Simulation summary

At the r²SCAN+rVV10 with HSE06 band edges level, Sc (0001)/β-YF3-type YF3 (001) shows an n-type SBH of 2.68 eV.
According to r²SCAN with HSE06 band edges, HfMo2 on an α-Ga2O3 (0001) substrate (remark: this method failed its lab check) has an n-type SBH of 0.48 eV and a p-type SBH of 4.14 eV.
According to r²SCAN+rVV10 with HSE06 band edges, Os (0001)/scheelite-type CaWO4 (112) has an n-type SBH of 1.50 eV.
According to r²SCAN+rVV10 with HSE06 band edges, Fm-3m ScAs(100) on P-4m2 InGaSb2(001) [zincblende (100)] (remark: this method failed a lab check: a barrier's change between two metals on one substrate) has an n-type SBH of 0.24 eV and a p-type SBH of -0.13 eV.
At the r²SCAN+rVV10 with HSE06 band edges level, Pbam Ru5Si3(100) on R-3c AlF3(0001) (remark: this method failed a lab check: a barrier's change between two metals on one substrate) shows an n-type SBH of 4.14 eV and a p-type SBH of 6.61 eV.
At the r²SCAN+rVV10 with HSE06 band edges level, a body-centered cubic Mo (110) contact to trigonal BaSb2O6 (10-11) (remark: this method failed a lab check: a barrier's change between two metals on one substrate) shows an n-type SBH of 0.467 eV and a p-type SBH of 4.40 eV.
According to r²SCAN+rVV10 with HSE06 band edges, Fm-3m HfN(100) on P63/mmc MoTe2(0001) (remark: this method failed a lab check: a barrier's change between two metals on one substrate) has an n-type SBH of 0.40 eV and a p-type SBH of 0.81 eV.
According to r²SCAN with HSE06 band edges, HfZn2 on a 4H-SiC (0001) substrate (remark: this method failed its lab check) has an n-type SBH of 1.25 eV and a p-type SBH of 1.88 eV.
At the r²SCAN+rVV10 with HSE06 band edges level, an orthorhombic CoB (001) contact to orthorhombic RuAs2 (010) (remark: this method failed a lab check: a barrier's change between two metals on one substrate) shows an n-type SBH of 0.03 eV and a p-type SBH of 0.97 eV.
At the r²SCAN with HSE06 band edges level, ScGa2 on AlGaN2(10-10) (remark: this method failed its lab check) shows an n-type SBH of 1.80 eV and a p-type SBH of 2.39 eV.
At the r²SCAN with HSE06 band edges level, YRh2 on a CdS (0001) substrate (remark: this method failed its lab check) shows an n-type SBH of -0.79 eV and a p-type SBH of 2.95 eV.
At the r²SCAN+rVV10 with HSE06 band edges level, Pnma ZrPtGe(001) on I4/mmm Ca4Sb2O(001) (remark: this method failed a lab check: a barrier's change between two metals on one substrate) shows an n-type SBH of 0.61 eV and a p-type SBH of 0.75 eV.
At the r²SCAN+rVV10 with HSE06 band edges level, a cubic YSe (100) contact to cubic GaSb (100) (remark: this method failed a lab check: a barrier's change between two metals on one substrate) shows an n-type SBH of 0.669 eV and a p-type SBH of -0.0544 eV.
At the r2SCAN level, TiSi(111) film on Si(001) substrate, Nb on the Ti site at the interface (1.12×10¹⁴ cm⁻²) (remark: an idealized interface; this method failed its lab check) shows an electron injection barrier at the contact of 0.36 eV and a Schottky barrier height for holes of 0.42 eV.
At the r²SCAN with HSE06 band edges level, TaGe2 on an AlN (000-1) substrate (remark: this method failed its lab check) shows an n-type SBH of 2.29 eV and a p-type SBH of 3.32 eV.
According to r²SCAN+rVV10 with HSE06 band edges, a C15 PrPt2 (111) contact to rhombohedral IrF3 (01-12) (remark: this method failed a lab check: a barrier's change between two metals on one substrate; 4f levels left out) has an n-type SBH of 2.12 eV and a p-type SBH of 1.11 eV.
At the r²SCAN+rVV10 with HSE06 band edges level, I4/mcm Ir3Si(001) on Pca21 ZrO2(100) (remark: this method failed a lab check: a barrier's change between two metals on one substrate) shows an n-type SBH of 1.92 eV and a p-type SBH of 3.58 eV.
According to r²SCAN+rVV10 with HSE06 band edges, a monoclinic Ni3Sn4 (001) contact to t-ZrO2 (100) (remark: this method failed a lab check: a barrier's change between two metals on one substrate) has an n-type SBH of 1.75 eV and a p-type SBH of 3.94 eV.
At the r²SCAN+rVV10 with HSE06 band edges level, a hexagonal BaAg5 (11-21) contact to orthorhombic Si2N2O (110) (remark: this method failed a lab check: a barrier's change between two metals on one substrate) shows an n-type SBH of 3.94 eV and a p-type SBH of 2.71 eV.
According to r²SCAN with HSE06 band edges, TaSi2 on a BeTe (001) substrate (remark: this method failed a lab check: a barrier's change between two contacts on one III–V crystal; this method failed a lab check: a barrier's change between two nitrides or other such compounds on Si or Ge) has an n-type SBH of 1.79 eV and a p-type SBH of 0.62 eV.
According to r²SCAN+rVV10 with HSE06 band edges, a rhombohedral PdCoO2 (0001) contact to rhombohedral Al2O3 (0001) (remark: this method failed a lab check: a barrier's change between two metals on one substrate) has an n-type SBH of 3.72 eV and a p-type SBH of 4.48 eV.
According to r²SCAN+rVV10 with HSE06 band edges, a β-Ta2N (10-10) contact to cubic ZnS (110) (remark: this method failed a lab check: a barrier's change between two metals on one substrate) has an n-type SBH of 0.97 eV and a p-type SBH of 2.43 eV.
According to r²SCAN+rVV10 with HSE06 band edges, a tetragonal TiAl (101) contact to monoclinic La2Si2O7 (100) (remark: this method failed a lab check: a barrier's change between two metals on one substrate) has an n-type SBH of 2.84 eV and a p-type SBH of 4.10 eV.
According to r²SCAN+rVV10 with HSE06 band edges, Mo (110)/fluorite-type PbF2 (111) has an n-type SBH of 2.11 eV.
According to r²SCAN+rVV10 with HSE06 band edges, P63/mmc Ti2AlC(0001) on P21 HfZrO4(001) [ferroelectric hafnia (100)] (remark: this method failed a lab check: a barrier's change between two metals on one substrate) has an n-type SBH of 0.86 eV and a p-type SBH of 4.86 eV.
According to r²SCAN+rVV10 with HSE06 band edges, a tetragonal Nb5Se4 (100) contact to tetragonal AlGaAs2 (100) [zincblende (110)] (remark: this method failed a lab check: a barrier's change between two metals on one substrate) has an n-type SBH of 1.01 eV and a p-type SBH of 0.74 eV.
According to r²SCAN+rVV10 with HSE06 band edges, a cubic TiC (100) contact to triclinic In4Sn3O12 (01-1) (remark: this method failed a lab check: a barrier's change between two metals on one substrate) has an n-type SBH of -0.42 eV and a p-type SBH of 3.20 eV.
At the r2SCAN level, B in place of Ge at the interface of NiGe(010) on Ge(001) (1.55×10¹⁴ per cm²) (remark: the Fermi level reaches a band edge; an idealized interface; this method failed its lab check) shows an electron injection barrier at the contact of 0.39 eV and a Schottky barrier height for holes of -0.03 eV.
According to r²SCAN+rVV10 with HSE06 band edges, Fm-3m Ag(111) on I4/mmm Sr4P2O(001) (remark: this method failed a lab check: a barrier's change between two metals on one substrate) has an n-type SBH of 0.552 eV and a p-type SBH of 1.35 eV.
According to r²SCAN+rVV10 with HSE06 band edges, a tetragonal Mo2N (001) contact to rhombohedral CaSnF6 (11-20) (remark: this method failed a lab check: a barrier's change between two metals on one substrate) has an n-type SBH of 1.67 eV and a p-type SBH of 6.30 eV.
At the r²SCAN with HSE06 band edges level, MoNi4 on an InAlAs2 (110) substrate (remark: this method failed its lab check) shows an n-type SBH of 0.50 eV and a p-type SBH of 0.86 eV.
At the r²SCAN+rVV10 with HSE06 band edges level, a hexagonal LaZn5 (10-10) contact to hexagonal CdS (10-10) (remark: this method failed a lab check: a barrier's change between two metals on one substrate) shows an n-type SBH of -0.02 eV and a p-type SBH of 2.21 eV.